With r2SCAN meta-GGA, we obtain for C1 La2 Ni1 Zn1 (space group P4/mmm, tetragonal) a CIELAB lightness of 81, an a* of -5, a CIE b* of 6 and a chroma C* of 8.
Calculations on Cu3 Ni2 Zn4 (space group C2/m, monoclinic) with r2SCAN meta-GGA yield a CIELAB lightness of 80, an a* of 4, a CIE b* of 6 and a chroma C* of 7.
Calculations on Ag7 Sb1 (space group Fm3̄m, cubic) with r2SCAN meta-GGA yield a CIELAB lightness of 90, an a* of 1, a CIE b* of 7 and a chroma C* of 7.
Calculations on Ca2Pd2Ga (space group Immm) with r2SCAN meta-GGA yield a CIELAB lightness of 80, an a* of -4, a CIE b* of 10 and a chroma C* of 10.
Calculations on Hf2 Si2 Zn1 (space group C2/m, monoclinic) with r2SCAN meta-GGA yield a CIELAB lightness of 77, an a* of 0.00, a CIE b* of 2 and a chroma C* of 2.
Calculations on Al1 Ni7 Si2 (space group I4/mmm, tetragonal) with r2SCAN meta-GGA yield a CIELAB lightness of 82, an a* of 0.00, a CIE b* of 9 and a chroma C* of 9.
Calculations on Y4GaTeS2 (space group P2/m) with r2SCAN meta-GGA yield a CIELAB lightness of 67, an a* of 4, a CIE b* of 7 and a chroma C* of 8.
Calculations on Ca1 Ni1 O3 (space group I4/mcm, tetragonal) with r²SCAN+U yield a CIELAB lightness of 63, an a* of 6, a CIE b* of 2 and a chroma C* of 6.
With r2SCAN meta-GGA, we obtain for PrPt5 (space group P6/mmm) a CIELAB lightness of 85, an a* of -3, a CIE b* of 5 and a chroma C* of 6.
With r2SCAN meta-GGA, we obtain for Sc4Co3Au (space group P4/mmm) a CIELAB lightness of 71, an a* of 1, a CIE b* of -5 and a chroma C* of 6.
Calculations on Ag1 La2 Pd4 Sn3 (space group P4̄m2, tetragonal) with r2SCAN meta-GGA yield a CIELAB lightness of 75, an a* of 1, a CIE b* of 13 and a chroma C* of 13.
Calculations on Ir2 La1 Nb1 Ta1 (space group I4̄m2, tetragonal) with r2SCAN meta-GGA yield a CIELAB lightness of 77, an a* of -1, a CIE b* of 3 and a chroma C* of 3.